[r²SCAN+rVV10] hexagonal TiB₂ (0001) on a trigonal Ti₃O (0001) substrate: work per unit area to separate the interface into two free surfaces = 9.32 J/m², minimum distance across the interface d_min = 2.35 Å, work function of TiB₂ minus that of Ti₃O = 1.64 eV